{"formula": "Li3O4U", "sg": "I4/mmm, No. 139", "xc": "HSE06", "mean atomic volume [Å^3/atom]": 10.4}
{"formula": "ZrSb", "sg": "Cmcm", "xc": "r2SCAN", "formation energy [eV/atom]": -0.81}
{"formula": "Ge", "case": "ε_biax = +0.75% in the (001) plane", "expt.": "unstrained Ge (diamond cubic, Fd-3m): density 5.323 g/cm³ (293 K)", "xc": "PBEsol", "density [g cm⁻³]": 5.241, "average nearest-neighbor distance [Å]": 2.463, "d_min(Ge–first shell) [Å]": 2.463, "maximum first-shell Ge–neighbour separation r_max [Å]": 2.463, "lattice strain perpendicular to the (001) planes [%]": -0.577}
{"formula": "Li5Zr2", "sg": "R-3m, No. 166", "xc": "r2SCAN", "lowest Γ-point phonon frequency excluding acoustic modes (imaginary reported as negative) [cm-1]": 87.81}
{"formula": "F6NaSb", "sg": "Fm-3m, No. 225", "case": "+3% [111] uniaxial strain, lateral dimensions fixed", "xc": "LDA", "remark": "doubtful", "directionally averaged hole effective mass (harmonic mean) [m_0]": 4.500}
{"formula": "Ra2PdZrO6", "sg": "R3m", "xc": "r2SCAN", "remark": "without LO-TO splitting", "maximum zone-center phonon frequency (no LO-TO splitting) [cm-1]": 785}
{"formula": "MnPSc", "sg": "P-62m, No. 189", "xc": "r2SCAN", "density [g cm⁻³]": 4.72, "decomposition energy (negative if stable) [meV atom⁻¹]": 24, "E_coh per atom [eV/atom]": 4.65, "total DOS at the Fermi energy [per eV per atom]": 0.32}
{"formula": "BeSeTeZn", "sg": "P3m1, No. 156", "case": "ε_biax = -1.5% in the (0001) plane", "xc": "PBEsol", "lowest Γ-point phonon frequency excluding acoustic modes (imaginary reported as negative) [cm-1]": 57.12, "average lattice thermal conductivity at 300 K [W m-1 K-1]": 22.77, "κL perpendicular to c at 300 K [W m-1 K-1]": 24.60, "κL,c(300 K) [W m-1 K-1]": 19.12, "isotopically pure lattice thermal conductivity κ_pure at 300 K, averaged over x, y and z [W m-1 K-1]": 25.11}
{"formula": "LiFe(PO4)F", "sg": "P-1", "xc": "r2SCAN", "calculated bandgap energy [eV]": 1.71}
{"formula": "CuPt-type In0.5Ga0.5As", "expt.": "In0.5Ga0.5As (alloy, F-43m): band gap 0.72 eV (polycrystal, 300 K, direct, n = 5e16 to 2.5e18 cm-3, photoconductivity)", "xc": "HSE06", "calculated bandgap energy [eV]": 0.41}
{"formula": "Cu2MoRu", "sg": "P4/mmm, No. 123", "case": "keeping the Ti2MoRu lattice", "xc": "PBEsol", "ρ0λ within the basal plane [10⁻¹⁶ Ω m²]": 6.102, "ρλ figure of merit for c-axis transport [10⁻¹⁶ Ω m²]": 11.17}
{"formula": "F3Sb", "sg": "P6_3, No. 173", "expt.": "F3Sb (Ama2): density 4.385 g/cm³ (single crystal, directly measured density), cohesive energy 3.66 eV per atom (heats of formation)", "xc": "r²SCAN+rVV10", "density [g cm⁻³]": 4.46, "decomposition energy (negative if stable) [meV atom⁻¹]": 38, "E_coh per atom [eV/atom]": 3.84}
{"formula": "BaBeSe2", "sg": "I-42d, No. 122", "xc": "HSE06", "calculated smallest valence-to-conduction band separation at the same k-point [eV]": 2.52, "density [g cm⁻³]": 5.06, "decomposition energy (negative if stable) [meV atom⁻¹]": 136}
{"formula": "NaSn3Sr2", "sg": "Cmcm, No. 63", "xc": "r²SCAN+rVV10", "largest principal plasma frequency [eV]": 3.58, "difference between the maximum and minimum plasma frequencies [eV]": 2.81}
{"formula": "rhombohedral FLaO", "sg": "R-3m, No. 166", "case": "(0001) facet, 6.7 Å thick film", "xc": "PW91", "surface IP [eV]": 5.61}
{"formula": "Pd", "xc": "r²SCAN+rVV10", "remark": "doubtful", "DOS near EF (about ±0.4 eV) [states/eV per atom]": 1.566}
{"formula": "RbNaPb2O3", "sg": "R32", "xc": "HSE06", "formation energy [eV/atom]": -1.20}
{"formula": "zinc-blende BP", "sg": "F-43m, No. 216", "xc": "PBE", "directionally averaged hole effective mass (harmonic mean) [m_0]": 0.277}
{"formula": "LaLuO3", "sg": "R3c, No. 161", "xc": "r²SCAN, of the electrons alone", "RI": 2.066, "birefringence": 0.065}
{"formula": "BCo2Lu", "sg": "P6_222, No. 180", "xc": "PBE", "a [Å]": 5.064, "cell length c [Å]": 6.874}
{"formula": "Pd2TeO6", "sg": "P312", "case": "transition: Néel", "xc": "r²SCAN linear response, Monte Carlo", "T_N (linear response) [K]": 117}
{"formula": "AgHg3ITe3", "sg": "Cm, No. 8", "xc": "HSE06+D3", "mean atomic volume [Å^3/atom]": 33.6}
{"formula": "F4O4P2Sr", "sg": "C2/c, No. 15", "xc": "r²SCAN+rVV10", "density [g cm⁻³]": 2.99, "decomposition energy (negative if stable) [meV atom⁻¹]": -12, "E_coh per atom [eV/atom]": 5.14}
{"formula": "ordered W0.5Mo0.5Se2", "sg": "Cm, No. 8", "case": "isolated sheet, 1 layer thick", "xc": "r²SCAN+D3(BJ)", "cleaving energy [J/m2]": 0.44}